DFT results

Task: estimate the r2SCAN+U result for orthorhombic PuNaCs2Br5 in Cmc2_1.
Answer: DOS-weighted average of E − E_VBM over occupied Br 4p states -4.74 eV

Task: estimate the r2SCAN+U+rVV10 result for monoclinic Co2TlKCl6 in C2/c.
Answer: DOS-weighted average of E − E_VBM over occupied Co 3d states -3.09 eV, electron occupation of the 3p subshell per chlorine atom 5.6 and DOS-weighted average of E − E_VBM over occupied Cl 3p states -1.96 eV

Q: What does r2SCAN+rVV10 give for orthorhombic CdSmCsSe3 in Cmcm?
A: The DOS-weighted average of E − E_VBM over occupied Se 4p states is -1.55 eV.